BaPtSeO6 [No. 149]
functional: DD-r2SCANH
computed bandgap energy: 4.69 eV

RbZnInBr4 [No. 11]
functional: r2SCAN+rVV10
magnitude of the Zn quadrupole coupling constant: 3.12 MHz
highest-frequency Zn NQR line: 0.826 MHz
V_zz at the In nucleus: -1.22 ×10²¹ V/m²
indium electric field gradient (EFG) asymmetry parameter: 0.19
magnitude of the In quadrupole coupling constant: 22.8 MHz
highest-frequency In NQR line: 3.78 MHz

P42/mnm IrO2(110) on a Cmcm CrB(010) substrate
functional: r2SCAN+rVV10
work of interfacial separation: 3.95 J m⁻²
minimum interfacial distance: 1.73 Å
ΔΦ (IrO2 relative to CrB): 1.86 eV

In2Ga3AsSb4 [Imm2], (010) surface, 6.6 Å film
functional: HSE06
computed minimum direct band gap: 0.531 eV

Ca2LaPt2 [No. 11]
functional: r2SCAN
C_abs/V of a small sphere in water (400–700 nm): 24 μm²/μm³
C_abs/V of a small sphere in water (700–1350 nm): 7.6 μm²/μm³

SrMgRh4 [No. 216]
functional: r2SCAN
ε′(633 nm): -17
imaginary part of the dielectric function at 633 nm: 15

Pd8AgAs2 [No. 12]
functional: r2SCAN
C_abs/V of a small sphere in water (400–700 nm): 20 μm²/μm³
C_abs/V of a small sphere in water (700–1350 nm): 5.4 μm²/μm³

CoRu2Al3 [No. 123]
functional: r2SCAN with spin–orbit coupling
orbital moment of Ru for a-axis magnetisation: 0.003 Bohr magnetons
Ru orbital moment for magnetization along the c axis: 0.000 Bohr magnetons

Na3YSc2Se6 [No. 12]
functional: r2SCAN
hole effective mass along a: 0.46 mₑ
b-axis hole effective mass: 0.47 mₑ
hole effective mass perpendicular to the ab plane: 4.2 mₑ

Ca6AgZn5 [Cmmm]
functional: r2SCAN
mean net atomic charge of Ca from Bader analysis: 1.30 e
mean net atomic charge of Ag from Bader analysis: -1.41 e
mean net atomic charge of Zn from Bader analysis: -1.28 e

Zn3PCl2I [No. 6]
functional: DD-RSH-CAM
computed minimum direct band gap: 3.645 eV

Cs3TlO2 [No. 59]
functional: r2SCAN+rVV10
V_zz at the Tl nucleus: 69.2 ×10²¹ V/m²
thallium electric field gradient (EFG) asymmetry parameter: 0.36
V_zz at the O nucleus: 5.06 ×10²¹ V/m²
oxygen electric field gradient (EFG) asymmetry parameter: 0.70
magnitude of the O quadrupole coupling constant: 3.13 MHz
highest-frequency O NQR line: 0.870 MHz

tellurium [No. 148], H interstitial defect (H_i)
functional: r2SCAN+rVV10 with HSE06 band edges
(+/−) transition level above the valence band: 0.51 eV
(+/−) transition level below the conduction band: 0.39 eV

Nb2IrZn [No. 47]
functional: r2SCAN
shear modulus: 86.9 GPa
Young's modulus: 229 GPa
Poisson ratio: 0.32
theoretical density: 11.7 g/cm^3
bulk modulus: 208 GPa
elastic anisotropy (universal index): 2.0

monolayer ZrSe2/Cd(10-10) interface
functional: r2SCAN+rVV10 with HSE06 band edges
remark: this method failed a lab check: a barrier's change between two contacts, against spectra
electron injection barrier: 0.23 eV
hole injection barrier: 0.813 eV

CrFe2Rh9 [No. 123]
functional: r2SCAN
DOS at the Fermi level: 0.82 per eV per atom

Ag5As [No. 38]
functional: r2SCAN
Im ε_inter at ħω = 0.5 eV: 44
Im ε_inter at ħω = 0.75 eV: 40
Im ε_inter at ħω = 1 eV: 54
Im ε_inter at ħω = 1.25 eV: 41
Im ε_inter at ħω = 1.5 eV: 27
Im ε_inter at ħω = 2 eV: 19

BaLaAgS3 [No. 63], Sb substituting for S (SbS) (5-fold site), 1 in 18
functional: HSE06
remark: doubtful: it includes the strain energy of another functional's geometry
energy of substitution: 3.20 eV

CdVO3 [No. 62]
functional: r2SCAN+U
mean atomic spin moment of vanadium including its induced spin density: 1 Bohr magnetons

(105)-oriented Sc2ZrN3 surface [No. 71]
functional: r2SCAN
surface energy γ: 1.82 J m⁻²

ordered Cd0.5Zn0.5Te [No. 115], vanadium substituting for Zn
functional: r2SCAN+rVV10 with HSE06 band edges
emission FWHM at room temperature for electron capture in charge state +1: 0.28 eV

ScZnGe [No. 62]
functional: r2SCAN
V_zz at the Sc nucleus: -0.92 ×10²¹ V/m²
scandium electric field gradient (EFG) asymmetry parameter: 0.11
magnitude of the Sc quadrupole coupling constant: 4.89 MHz
highest-frequency Sc NQR line: 1.05 MHz
V_zz at the Zn nucleus: 2.41 ×10²¹ V/m²
zinc electric field gradient (EFG) asymmetry parameter: 0.17

NaEuTiNbO6F [Imma]
functional: r2SCAN
μ_Eu: 6.02 Bohr magnetons

ordered Ga0.25Al0.75P [No. 215], Ga 2p3/2 core level
functional: HSE06
core-level-to-VBM binding energy difference: 1113.21 eV